Sn substituting for Ti (site 4 of 4) in HfZr2Ti5N4 (space group Pmm2) (1 in 15) was studied in DFT-PBEsol, where its substitution energy equals 3.21 eV.